Crystal & Space group & Case & Method & Optical dielectric constant (AMSET input) \\
\hline
Au$_{3}$Sn$_{5}$P$_{6}$ & I$\bar{4}$3m, No. 217 & temperature: 600, bands: hse06, carriers: holes, doping: 19 & perturbation theory (r2SCAN) & 21.8 \\
wurtzite ZnTe & P6$_{3}$mc, No. 186 & - & perturbation theory (r2SCAN) & 7.7 \\
Au$_{2}$SbAsTe$_{2}$ & Cc, No. 9 & temperature: 600, bands: hse06, carriers: electrons, doping: 19 & perturbation theory (r2SCAN) & 34.0 \\
Y$_{4}$In$_{4}$O$_{11}$ & P1, No. 1 & - & perturbation theory (r2SCAN) & 5.2 \\